Calculated properties

| crystal | space group | system | theory | result | measured |
|---|---|---|---|---|---|
| Zr2Ag5B2 | P-3m1 | element: Ag | r2SCAN, harmonic | ratio of the lowest phonon gap's upper edge to its lower (1 if there is no gap) by r2SCAN 1.92; zero-point energy by r2SCAN 43.6 meV per atom; vibrational entropy at 298 K by r2SCAN 310.5 J/(mol K); mean frequency of Ag's vibrations by r2SCAN 88 cm⁻¹; mean force constant of Ag by r2SCAN 57 N/m; root-mean-square displacement of Ag along one axis at 0 K by r2SCAN 0.0463 Å | - |
| orthorhombic Ag<sub>2</sub>SiTe<sub>3</sub> | Imm2 | - | r2SCAN+rVV10, harmonic | ratio of the lowest phonon gap's upper edge to its lower (1 if there is no gap) by r2SCAN 1.26; zero-point energy by r2SCAN 23.6 meV per atom; vibrational entropy at 298 K by r2SCAN 270.6 J/(mol K) | - |
| rhombohedral BiNaSe<sub>2</sub> | R-3m | - | r2SCAN+rVV10, harmonic | ratio of the lowest phonon gap's upper edge to its lower (1 if there is no gap) by r2SCAN 1; zero-point energy by r2SCAN 20.9 meV per atom; vibrational entropy at 298 K by r2SCAN 171.2 J/(mol K) | - |
| tetragonal MoSc<sub>2</sub>O<sub>6</sub> | P4<sub>2</sub>/mnm | - | r2SCAN, harmonic | ratio of the lowest phonon gap's upper edge to its lower (1 if there is no gap) by r2SCAN 1.02; zero-point energy by r2SCAN 69.2 meV per atom; vibrational entropy at 298 K by r2SCAN 158.4 J/(mol K) | - |
| monoclinic Pt<sub>3</sub>Mg<sub>2</sub>O<sub>8</sub> | C2/m | - | r2SCAN, harmonic | ratio of the lowest phonon gap's upper edge to its lower (1 if there is no gap) by r2SCAN 1.02; zero-point energy by r2SCAN 74.7 meV per atom; vibrational entropy at 298 K by r2SCAN 214 J/(mol K) | - |
| orthorhombic ZrHf<sub>2</sub>N<sub>4</sub> | Cmcm | - | r2SCAN, harmonic | ratio of the lowest phonon gap's upper edge to its lower (1 if there is no gap) by r2SCAN 1; zero-point energy by r2SCAN 67.3 meV per atom; vibrational entropy at 298 K by r2SCAN 138.6 J/(mol K) | - |
| tetragonal SrH<sub>2</sub>O | P4/nmm | - | r2SCAN, harmonic | ratio of the lowest phonon gap's upper edge to its lower (1 if there is no gap) by r2SCAN 1.13; zero-point energy by r2SCAN 133.4 meV per atom; vibrational entropy at 298 K by r2SCAN 69.2 J/(mol K) | - |
| orthorhombic WB | Pnma | - | r2SCAN, harmonic | ratio of the lowest phonon gap's upper edge to its lower (1 if there is no gap) by r2SCAN 2.28; zero-point energy by r2SCAN 67.6 meV per atom; vibrational entropy at 298 K by r2SCAN 42.2 J/(mol K) | WB (tetragonal, I41/amd): standard entropy = 33.1 J/(mol K) (298 K) |